| Formula | Space group | Case | Functional | Result |
|---|---|---|---|---|
| TlPbBr3 | R-3c, rhombohedral | - | PET-OMAD-S (machine-learned potential) | total energy with respect to the Pnma structure 48.33 meV/atom |
| Y4BiSb3 | Cmmm | - | LAK | calculated bandgap 0.0 eV |
| Ag2GaBSe4 | I-4 | Se vacancy, in the growth that favours it most | r2SCAN with HSE06 band edges | E_form at the VBM (q = +2) 1.00 eV; E_form at the VBM (q = +1) 2.17 eV; E_form at the VBM (q = 0) 1.87 eV; E_form at the VBM (q = -1) 3.50 eV; E_form at the VBM (q = -2) 5.32 eV |
| C17H12ClNO | P-1, triclinic | - | r2SCAN+rVV10 | mean atoms-in-molecules (AIM) charge on C 0.09 e; mean atoms-in-molecules (AIM) charge on H 0.11 e; mean atoms-in-molecules (AIM) charge on O -1.25 e; mean atoms-in-molecules (AIM) charge on N -1.34 e; mean atoms-in-molecules (AIM) charge on Cl -0.27 e |
| ScHf3V8 | Cm, monoclinic | - | r²SCAN | DOS at E_F with SOC 1.16 per eV per atom; cohesive energy with SOC 4.87 eV atom⁻¹ |
| ZnS(110) with a Ho overlayer | - | - | r²SCAN | interface energy per unit area -4.70 J/m2 |
| Na5LiNi2(CO3)2(PO4)2 | Pm | - | r2SCAN+U | effective mass of holes in the a direction 15 m₀ |
| Pd2Ag3Au4 | C2/m, monoclinic | - | r²SCAN | bare Drude plasma energy 6.02 eV; smallest principal Drude plasma energy ħω_p 5.77 eV; plasmonic figure of merit −ε′/ε″ at 633 nm 0.67; solar-weighted absorptance of an optically thick sample 30 %; T_lum (film thickness 10 nm) 34 %; hyperbolic bandwidth 0.00 eV |
| Ca2In2SeS4 | P-3m1, trigonal | - | HSE | calculated direct band gap 1.09 eV |
| Cu2Cr2GeO6 | C2/m, monoclinic | - | r2SCAN+U | calculated density 5.18 g/cm³; decomposition energy (negative if stable) 56 meV/atom |
| MnFeB | Pmma, orthorhombic | - | r²SCAN | J_s 1.96 T; degree of spin polarisation at the Fermi energy -12 % |
| K3CuCl5 | Ibam, orthorhombic | - | HSE | highest Cu on-site moment magnitude within atom-centered spheres 0.69 μB |